DFT results

Q: What does r²SCAN give for Ga$_{2}$MgO$_{4}$ in Cm?
A: The nearest-neighbour bond length d(Ga–O) is 1.85 Å and the nearest-neighbour bond length d(Mg–O) is 1.95 Å.

Task: estimate the r²SCAN result for Al$_{4}$GaCu$_{7}$ in P$\bar{1}$.
Answer: nearest-neighbour bond length d(Cu–Al) 2.50 Å and nearest-neighbour bond length d(Cu–Ga) 2.59 Å

Task: estimate the r²SCAN result for Rh$_{4}$TaMg$_{3}$ in R$\bar{3}$m.
Answer: nearest-neighbour bond length d(Ta–Rh) 2.59 Å and nearest-neighbour bond length d(Mg–Rh) 2.65 Å

Task: estimate the r²SCAN result for Ga$_{2}$TeS$_{2}$ in Cc.
Answer: nearest-neighbour bond length d(Ga–S) 2.33 Å and nearest-neighbour bond length d(Ga–Te) 2.53 Å

Task: estimate the r²SCAN result for TaBiBaO$_{6}$ in P$\bar{3}$1c.
Answer: nearest-neighbour bond length d(Ta–O) 2.00 Å, nearest-neighbour bond length d(Bi–O) 2.11 Å and nearest-neighbour bond length d(Ba–O) 2.74 Å

Task: estimate the r²SCAN+rVV10 result for Sb$_{2}$TeS$_{5}$ in Cmcm.
Answer: nearest-neighbour bond length d(Te–S) 2.36 Å and nearest-neighbour bond length d(Sb–S) 2.46 Å

Task: estimate the r²SCAN+rVV10 result for Cs2AgCaBr6 in P4/mmm.
Answer: nearest-neighbour bond length d(Ag–Br) 2.65 Å, nearest-neighbour bond length d(Ca–Br) 2.76 Å and nearest-neighbour bond length d(Cs–Br) 3.84 Å

Task: estimate the r²SCAN result for InCu$_{2}$SeS$_{2}$ in Cc.
Answer: nearest-neighbour bond length d(Cu–S) 2.26 Å, nearest-neighbour bond length d(Cu–Se) 2.39 Å and nearest-neighbour bond length d(In–S) 2.48 Å

Q: What does r²SCAN give for Rh2NbIn in I4/mmm?
A: The nearest-neighbour bond length d(Rh–In) is 2.79 Å and the nearest-neighbour bond length d(Rh–Nb) is 2.79 Å.

Q: What does r²SCAN give for BiIn$_{2}$Ba$_{5}$ in I4/mcm?
A: The shortest In–In bond length is 2.92 Å, the nearest-neighbour bond length d(Ba–In) is 3.64 Å and the nearest-neighbour bond length d(Ba–Bi) is 3.84 Å.

Task: estimate the r²SCAN result for CaRa$_{2}$PoO$_{6}$ in Fm$\bar{3}$m.
Answer: nearest-neighbour bond length d(Po–O) 2.05 Å, nearest-neighbour bond length d(Ca–O) 2.30 Å and nearest-neighbour bond length d(Ra–O) 3.07 Å

Task: estimate the r²SCAN+U result for Co$_{3}$AsO$_{8}$ in C2/m.
Answer: nearest-neighbour bond length d(As–O) 1.84 Å and nearest-neighbour bond length d(Co–O) 1.85 Å

Task: estimate the r²SCAN result for Cu$_{4}$Ca$_{3}$Ba$_{2}$Tl$_{2}$O$_{12}$ in I4/mmm.
Answer: nearest-neighbour bond length d(Cu–O) 1.92 Å, nearest-neighbour bond length d(Tl–O) 2.00 Å, nearest-neighbour bond length d(Ca–O) 2.46 Å and nearest-neighbour bond length d(Ba–O) 2.74 Å

Q: What does r²SCAN give for LaCmS$_{3}$ in Pnma?
A: The shortest Cm–S bond length is 2.80 Å and the nearest-neighbour bond length d(La–S) is 2.87 Å.

Q: What does r²SCAN+U give for Mn$_{3}$F$_{10}$ in P$\bar{1}$?
A: The nearest-neighbour bond length d(Mn–F) is 1.70 Å.

Task: estimate the r²SCAN result for Zn$_{3}$Cu$_{8}$Y$_{3}$ in Immm.
Answer: nearest-neighbour bond length d(Cu–Zn) 2.45 Å and nearest-neighbour bond length d(Y–Cu) 2.90 Å